Computed values

## Sc6Cu4AlIn in I4/mmm
DFT-PBEsol results
bulk modulus: 90 GPa